DFT results

According to DFT-r2SCAN, VNb31Mg16O96 [P1] has a conventional cell volume of 1630 Å³ and a number of atoms in the cell of 144.

At the HSE12 level, PbSnIn8 [C2/m] shows a conventional cell volume of 542.9 Å³ and a number of formula units Z of 2.

At the vdW-DF level, InNi2Sb [Pmn2_1] (remark: doubtful: it relaxed to a cell whose proportions differ from the given one's by over 8%) shows a conventional cell volume (8 atoms) of 148.0 Å³.

At the PET-OMat-S (machine-learned potential) level, InNi2La [Pmma] shows a conventional cell volume of 155.9 Å³ and a number of atoms in the cell of 8.

According to SevenNet-l3i5 (machine-learned potential), Hf2CH [R-3m] has a conventional cell volume (hexagonal axes) of 148.0 Å³ and a number of atoms in the cell of 12.

According to AM05, InGaFe6 [P4/mmm] has a conventional cell volume of 99.14 Å³, a number of formula units Z of 1 and a volume per atom of 12.39 Å³.

At the r2SCAN+rVV10 level, Ru2ScSi2 [I4/mmm] shows a conventional cell volume of 155.7 Å³, a number of atoms in the cell of 10 and a volume per atom of 15.57 Å³.

According to DFT-r2SCAN, Ta3Zr4 [P6/mmm] has a conventional cell volume (7 atoms) of 146.9 Å³ and a volume per atom of 20.98 Å³.

According to PET-OMat-S (machine-learned potential), ZnCuAgSiTe2Se2 [P1] has a conventional cell volume (8 atoms) of 208.4 Å³.

According to MEAM (force field), Fe3Pd5 [P4/mmm] has a conventional cell volume of 111.5 Å³ and a number of atoms in the cell of 8.

At the r2SCAN+D3(BJ)-ATM level, Si2CN4 [Aea2] shows a conventional cell volume of 366.4 Å³ and a number of formula units Z of 4.

According to DFT-PBEsol, KNaTl2Si2 [P4mm] has a conventional cell volume (6 atoms) of 165.0 Å³ and a volume per atom of 27.49 Å³.

At the DFT-r2SCAN level, RhZn2Na3O6 [C2/m] shows a conventional cell volume of 256.8 Å³, a number of formula units Z of 2 and a volume per atom of 10.70 Å³.

According to PET-MAD-S 1.6 (machine-learned potential), PbCdP2 [I-42d] has a conventional cell volume of 432.2 Å³, a number of atoms in the cell of 16 and a volume per atom of 27.02 Å³.

At the rVV10 level, SnHfS3Te [P3m1] shows a conventional cell volume of 154.5 Å³ and a number of atoms in the cell of 6.

According to PET-OMat-S (machine-learned potential), Mo2WTiSi8 [Pmmm] has a conventional cell volume (12 atoms) of 164.7 Å³.

At the DFT-HSE06 level, Cu2Mo [R-3m] shows a conventional cell volume (hexagonal axes, 9 atoms) of 120.6 Å³ and a volume per atom of 13.40 Å³.

According to DFT-PBEsol, Rb4HfTe4 [I-42m] has a conventional cell volume (Z = 2) of 798.6 Å³ and a volume per atom of 44.37 Å³.

At the r2SCAN+rVV10 level, ZnCa2AsN [P2_1/m] shows a conventional cell volume (Z = 2) of 193.2 Å³.

According to DFT-PBE, OsKNBr4 [P4/nmm] has a conventional cell volume (14 atoms) of 535.9 Å³.

At the DFT-r2SCAN level, Pa3Ge [Pm-3m] shows a conventional cell volume (Z = 1) of 89.64 Å³ and a volume per atom of 22.41 Å³.

At the r2SCAN+rVV10 level, Mg2GeSe4 [I-42m] shows a conventional cell volume of 367.5 Å³ and a number of formula units Z of 2.

According to DFT-PBE, Li2CsI3 [Immm] has a conventional cell volume (12 atoms) of 457.4 Å³.

At the DFT-HSE06 level, GaAlPdBa [R3m] shows a conventional cell volume (hexagonal axes) of 306.8 Å³ and a number of formula units Z of 3.